r2SCAN+U predicts that Ni7Al16SnO32 (space group Cm) has a unit cell volume of 1080 Å³, a number of formula units Z of 2 and a volume per atom of 9.640 Å³.
GGA-PBEsol predicts that 14H-SiC (space group P3m1) has a unit cell volume of 289.4 Å³, a number of atoms in the cell of 28 and a volume per atom of 10.34 Å³.
PET-MAD-S 1.6 (machine-learned potential) predicts that orthorhombic VTa2NbC4 (space group Cmmm, orthorhombic) has a unit cell volume (Z = 2) of 170.3 Å³.
r2SCAN meta-GGA gives monoclinic BaYLiTe3 (space group P2_1/m, monoclinic) a unit cell volume (12 atoms) of 409.5 Å³.
HSEsol predicts that orthorhombic FeOCl (space group Pmmn, orthorhombic) has a unit cell volume of 102.3 Å³ and a number of atoms in the cell of 6.
GGA-PBEsol gives hexagonal CsBr (space group P6_3/mmc, hexagonal) a unit cell volume (4 atoms) of 231.0 Å³ and a volume per atom of 57.75 Å³.
r2SCAN meta-GGA predicts that hexagonal KLiO2 (space group P6_3/mmc, hexagonal) has a unit cell volume (8 atoms) of 101.9 Å³.
GGA-PBE predicts that MgCr2O4 (space group Fd-3m) (remark: not the ground state) has a unit cell volume (56 atoms) of 597.6 Å³ and a volume per atom of 10.67 Å³.
GGA-PBEsol gives orthorhombic Cd2Ag3 (space group Immm, orthorhombic) a unit cell volume of 177.9 Å³, a number of formula units Z of 2 and a volume per atom of 17.79 Å³.
r2SCAN meta-GGA gives tetragonal Ba3Ir2O7 (space group I4/mmm, tetragonal) a unit cell volume of 346.1 Å³, a number of formula units Z of 2 and a volume per atom of 14.42 Å³.
PET-OMat-S (machine-learned potential) predicts that orthorhombic Rb3KH4 (space group Cmmm, orthorhombic) has a unit cell volume (16 atoms) of 424.9 Å³.
GGA-PBEsol gives hexagonal KCdCO3F (space group P-6m2, hexagonal) a unit cell volume of 97.68 Å³ and a number of formula units Z of 1.